Calculated properties

MoS$_{2}$ (0001) [P6$_{3}$/mmc]/PbS (111) [Fm-3m] was studied in r2SCAN+rVV10 with HSE06 band edges, where its hole barrier from the film into the substrate equals -1.16 eV.
BaCa$_{2}$O$_{8}$Os in No. 2 was studied in r²SCAN, where its hole effective mass m$_{h}$* at 7° from the b* axis equals 1.1 m₀, its m$_{h}$* (7° from a) equals 2.1 m₀ and its valence-band hole effective mass at an angle of 3° to the reciprocal axis c* equals 20 m₀.
InIr$_{2}$Sc in No. 225 was studied in RPA@r2SCAN, where its formation energy per atom equals -0.7 eV/atom.
Within r²SCAN, Au$_{3}$InPd in No. 63 is found to have a smallest gold–gold separation d$_{min}$ of 2.85 angstrom and a closest Pd–In contact distance of 2.85 angstrom.
Within r2SCAN+U, the (100) facet of ClCo$_{2}$H$_{3}$O$_{3}$ in No. 12 (outermost layer Cl, subsurface OH, from the bulk band edges) is found to have a surface ionization potential of 6.0 eV.
Within r2SCAN+rVV10, C$_{13}$H$_{10}$N$_{4}$S in No. 15 is found to have a B/G of 2.01, a speed of sound (longitudinal) of 3.69 km/s, a transverse speed of sound of 2.02 km/s, a mean sound velocity v$_{m}$ of 2.25 km/s, a Debye temperature θ$_{D}$ of 307 K and a minimum lattice contribution to the thermal conductivity of 0.90 W/mK.
Within r²SCAN, ScCu2Si2 in I4/mmm is found to have a bulk modulus B$_{0}$ of 132 GPa.
Within r²SCAN, Mn2NiGa in Fm-3m is found to have a maximum local magnetic moment of 3.74 μ_B, a μ$_{0M}$ of 1.80 T, a magnitude of the spin polarization at the Fermi level of 36 % and an energy change from FM to the most stable non-FM ordering of 44.6 meV per magnetic atom.
Ir2In3 in Immm was studied in r²SCAN, where its σ$_{abs}$/V for a small spherical nanoparticle in water at λ = 400–700 nm equals 19 μm²/μm³ and its σ$_{abs}$/V for a small spherical nanoparticle in water at λ = 700–1350 nm equals 7.2 μm²/μm³.
Within HSE, MgMnO$_{4}$Sn in No. 74 is found to have a computed band gap of 1.6 eV.
Within r²SCAN, Ru$_{4}$Si$_{3}$ in No. 62 (remark: without LO-TO splitting) is found to have a highest phonon wavenumber at q = 0 (without LO–TO splitting) of 402 cm⁻¹.
The (01-12) facet of AlCaCu$_{2}$ in No. 166 was studied in r²SCAN, where its surface energy σ equals 1.1 J m⁻².
Within r2SCAN+U, CaCr3(BO3)4 in R32 is found to have an atomic volume of 10 Å^3/atom.
Within r²SCAN, BiCa$_{4}$Ir in No. 15 is found to have a μ$_{0M}$ of 0.013 T.
Within r2SCAN+rVV10, Cd$_{5}$Se$_{4}$Te in No. 156 (remark: without LO-TO splitting) is found to have a highest phonon wavenumber at q = 0 (without LO–TO splitting) of 201 cm⁻¹.
O$_{6}$PPbPt in No. 149 was studied in r²SCAN, where its mass density equals 7.874 g/cm^3, its nearest-neighbor distance averaged over all atoms equals 1.832 angstrom, its a equals 4.954 angstrom, its lattice parameter c equals 5.252 angstrom and its average P-site bond length (6 nearest neighbors) equals 1.717 angstrom.
Within r²SCAN, Al$_{2}$Co$_{9}$Ta in No. 123 is found to have a Re(ε) at 633 nm of -0.75 and an imaginary dielectric function ε$_{2}$(633 nm) of 25.
Within r²SCAN, Ag2BeSnS4 in I-42m is found to have a c$_{v}$ at 298 K of 0.375 J/g·K.
Within r²SCAN, As$_{2}$BaCuMn in No. 119 is found to have an atomic volume of 22 Å^3/atom.
CrF$_{2}$Na$_{5}$O$_{8}$P$_{2}$ in No. 147 was studied in r2SCAN+U, where its mean Bader atomic volume of sodium equals 8.4 Å³, its mean Bader atomic volume of chromium equals 7.6 Å³, its mean Bader atomic volume of phosphorus equals 2.9 Å³, its mean Bader atomic volume of oxygen equals 16.3 Å³ and its mean Bader atomic volume of fluorine equals 13.9 Å³.
Mg$_{In}$ in CuGeInSe$_{4}$ in No. 82 was studied in r2SCAN+rVV10 with HSE06 band edges, where its (0/-) defect level above the top of the valence band equals 0.07 eV and its (0/-) defect level below the bottom of the conduction band equals 1.67 eV.
Within r²SCAN, PrRe$_{4}$Si$_{2}$ in No. 65 is found to have an unscreened Drude plasma energy of 3.59 eV, a lowest bare plasma energy over all polarisations of 2.22 eV, a first (lowest) plasmon energy of 18.41 eV, a percentage of solar radiation absorbed by an opaque slab of 52 %, a luminous transmittance T$_{lum}$ for a 10 nm thin film of 32 % and a width of the photon-energy range with hyperbolic dispersion of 0.00 eV.
Within r2SCAN shifted to the HSE06 gap, AgF$_{8}$LiZn$_{2}$ in No. 65 is found to have a refractive index along the a axis at 589 nm of 2.15, a refractive index for 589 nm light polarised parallel to the b-axis of 1.48 and a real part of the refractive index for E ∥ c at 589 nm of 2.00.
La$_{i}$ in α-La$_{2}$O$_{6}$W was studied in r2SCAN with HSE06 band edges (remark: further charges may be stable), where its emission linewidth at 300 K for hole capture by the +2 charge state equals 0.65 eV.